Cu4SiAs2P6 (P-1, #2) by a learned potential, quasi-harmonic to first order, on a structure that the potential relaxed and DFT didn't → average linear thermal expansion coefficient at room temperature (machine-learning potential) 10.7 10⁻⁶/K, average coefficient of linear thermal expansion between 300 and 1000 K from a machine-learned interatomic potential 11.6 10⁻⁶/K, mean Grüneisen constant at room temperature using a machine-learned force field 1.35, αV KT (300 K, ML potential) 2.87 MPa/K
PdCl2 (P21/c, #14) by DFT (PBE) → calculated smallest valence-to-conduction band separation at the same k-point 1.01 eV
ScPdP (Pnma, #62) by r2SCAN meta-GGA → V/N 16 A^3/atom
rhombohedral GeTe, (11-20) in-plane biaxial strain of +3%, no out-of-plane cell relaxation by CHGNet 0.3.0 (machine-learned potential) → total energy per atom referenced to zero strain 10.77 meV atom⁻¹, ⟨σ∥⟩ (tension positive) 1.932 GPa
Dy5S7 (C2/m, #12) by r2SCAN meta-GGA → smallest principal value of ħω_p 0.98 eV, solar absorption efficiency of a flat surface 77 %, visible light transmittance of a film 200 nm thick 33 %, principal plasma energy ratio ħω_p,mid/ħω_p,max 0.46
KNa4Sb4 (Immm, #71) by r2SCAN+rVV10 → smallest principal value of ħω_p 2.35 eV, solar absorption efficiency of a flat surface 44 %, Q_LSP (−ε′/ε″) at 555 nm 0.87, reflectance at 555 nm 45 %, polarization contrast in reflectance at 555 nm 79 points
calcite-type AlBO3 (R-3c) by DFT (PBEsol) → average sound velocity vm 6.89 km/s, maximum sound velocity over all directions 11.91 km/s, lowest elastic wave velocity along any direction 5.40 km/s, longitudinal acoustic impedance of the polycrystalline aggregate 38.1 MRayl, κ_min (Cahill, 300 K) 1.84 W/m·K
Li3Mn2As2 (P4mm, #99) by r2SCAN meta-GGA → V/N 16 A^3/atom
CrMoO4 (I41md, #109) by r2SCAN+U → calculated density 5.53 g/cm3, energy above the convex hull of competing phases -22 meV atom⁻¹
Mg3ZnO4 (I4/mmm, #139), temperature: 300, carriers: holes, doping: 19 by AMSET in r2SCAN → μp at room temperature from AMSET 49 cm2/V·s, AMSET thermopower at room temperature for 10¹⁹ cm⁻³ hole doping 371 μV/K, maximum p-type power factor at room temperature from AMSET 16.5 μW/(cm K²)
MnPd2Be (P4/mmm, #123) by r2SCAN meta-GGA → calculated density 8.93 g/cm3, energy above the convex hull of competing phases -6 meV atom⁻¹, crystal binding energy relative to isolated atoms 4.37 eV atom⁻¹, electronic DOS g(EF) 0.16 per eV per atom
Cs2AgNbS4 (Fddd) by r2SCAN+rVV10 → calculated smallest valence-to-conduction band separation at the same k-point 2.59 eV
Cs2Lu3Zn5Ge5 (P3m1, #156) by r2SCAN meta-GGA → magnetic moment 0.0 μB per atom
SiS2 (P42/nmc), sheet, 1 layer by PET-OMat-S+D3(BJ) (machine-learned potential) → energy of cleavage 0.3 J m-2
YTe (P-6m2, #187) by DFT (PBE) → lowest zone-center optical phonon frequency (negative if imaginary) 156.2 cm⁻¹
K2Ge2O5 (Cc) by r2SCAN+rVV10 → magnetic moment 0.0 μB per atom
NaNbCl6 (R3) by r2SCAN+rVV10 → magnetic moment 0.0 μB per atom
Mg3ScB8 (P6/mmm) by DFT-LDA (remark: doubtful: it includes the strain energy of another functional's geometry) → mixing energy relative to MgB2 and ScB2 in the P6/mmm structure -12.99 meV atom⁻¹
MoBe4C3 (R-3m, #166) by r2SCAN meta-GGA → V/N 8 A^3/atom
γ-MoC (P-6m2, #187) by DFT (PBE) → N(E) within ~0.2 eV of EF 0.214 states/eV per atom, Fermi velocity averaged over the Fermi surface 5.602 10⁵ m/s, directionally averaged bare plasma frequency 4.170 eV, basal-plane Drude plasma energy ħω_p 4.334 eV, ħω_p,c 3.820 eV, mean ρ0 × λ over crystal directions 16.57 10⁻¹⁶ Ω m²
beta-CsBiS2 (P21/c) by r2SCAN+rVV10 → E_form -0.9 eV atom⁻¹
Zr5In3Ga (P63/mcm, #193) by r2SCAN meta-GGA → calculated density 7.40 g/cm3, energy above the convex hull of competing phases -9 meV atom⁻¹, crystal binding energy relative to isolated atoms 4.76 eV atom⁻¹, electronic DOS g(EF) 0.79 per eV per atom
SiO2 (R32, #155) by r2SCAN meta-GGA → calculated density 1.74 g/cm3, energy above the convex hull of competing phases 63 meV atom⁻¹, crystal binding energy relative to isolated atoms 6.41 eV atom⁻¹; vs measured: SiO2 (hexagonal): density 2650 kg/m³ (298 K); SiO2 (phase not stated): cohesive energy 1864.9 kJ/mol, or 6.4428 eV per atom (298 K)
InP, uniaxial [001] strain of +1.5% by DFT (PBEsol) → calculated smallest direct gap 0.500 eV; vs measured: unstrained InP (F-43m): band gap 1.35 eV (300 K)